First-principles data

Zr$_{57}$Co$_{43}$ glass
functional: DFT-r2SCAN
remark: a learned potential made the glass
dens.: 7.389 g/cc
⟨CN⟩: 12.273
average bond length d$_{avg}$: 2.927 Å
per-atom formation energy: -0.091 eV per atom